Simulation summary

We ran r²SCAN with HSE06's shift on amorphous TiO2-HfO2-Y2O3 (molar ratio 71.4:20.5:8.1) (remark: a learned potential made the glass) and found that its theoretical Tauc gap is 4.214 eV and its refractive index at 633 nm is 2.300.
When amorphous Si69Y26Al5 oxynitride with 40% N is calculated with r²SCAN with HSE06's shift (remark: a learned potential made the glass), the theoretical Tauc gap is 4.767 eV and the refractive index at 633 nm is 1.865.
We ran r²SCAN with HSE06's shift on amorphous Hf57Lu43 oxide (remark: a learned potential made the glass) and found that its theoretical Tauc gap is 5.41 eV and its refractive index at 633 nm is 2.046.
We ran r²SCAN with HSE06's shift on amorphous Se63Ge20Si12As5 (remark: a learned potential made the glass; this method failed a lab check: Tauc gap, between like materials) and found that its theoretical Tauc gap is 1.614 eV.
When amorphous Hf37Al36Zr27 oxide is calculated with r²SCAN with HSE06's shift (remark: a learned potential made the glass), the theoretical Tauc gap is 5.391 eV and the refractive index at 633 nm is 1.997.
When amorphous Si0.78Mg0.22O0.28N is calculated with r²SCAN with HSE06's shift (remark: a learned potential made the glass), the theoretical Tauc gap is 4.88 eV and the refractive index at 633 nm is 1.935.
When amorphous ZrO2/In2O3-doped SnO2 (14.7 mol% ZrO2 and 5.3 mol% In2O3) is calculated with r²SCAN with HSE06's shift (remark: a learned potential made the glass), the theoretical Tauc gap is 2.665 eV and the refractive index at 633 nm is 2.081.
We ran r²SCAN with HSE06's shift on amorphous Zr0.54Y0.46O1.64N0.09 (remark: a learned potential made the glass) and found that its theoretical Tauc gap is 4.486 eV and its refractive index at 633 nm is 2.112.
We ran r²SCAN with HSE06's shift on amorphous Si59Al26Mg15 oxide (remark: a learned potential made the glass) and found that its theoretical Tauc gap is 6.224 eV and its refractive index at 633 nm is 1.545.
We ran r²SCAN with HSE06's shift on amorphous Al0.45Si0.39Hf0.16O0.83N0.63 (remark: a learned potential made the glass) and found that its theoretical Tauc gap is 4.427 eV and its refractive index at 633 nm is 1.931.
When amorphous Ge30Si5S45Te20 is calculated with r²SCAN with HSE06's shift (remark: a learned potential made the glass; this method failed a lab check: Tauc gap, between like materials), the theoretical Tauc gap is 0.780 eV.
When amorphous Zr0.88Hf0.12O2 is calculated with r²SCAN with HSE06's shift (remark: a learned potential made the glass), the theoretical Tauc gap is 4.98 eV and the refractive index at 633 nm is 2.218.
When amorphous Se66Ge22S7Te5 is calculated with r²SCAN with HSE06's shift (remark: a learned potential made the glass; this method failed a lab check: Tauc gap, between like materials), the theoretical Tauc gap is 1.668 eV.
When amorphous Se50Ge39S11 is calculated with r²SCAN with HSE06's shift (remark: a learned potential made the glass; this method failed a lab check: Tauc gap, between like materials), the theoretical Tauc gap is 1.504 eV.
We ran r²SCAN with HSE06's shift on amorphous Zr0.79Hf0.21O2 (remark: a learned potential made the glass) and found that its theoretical Tauc gap is 5.062 eV and its refractive index at 633 nm is 2.178.
When amorphous Sb56Te29Se15 is calculated with r²SCAN with HSE06's shift (remark: a learned potential made the glass; this method failed a lab check: Tauc gap, between like materials), the theoretical Tauc gap is 0.533 eV.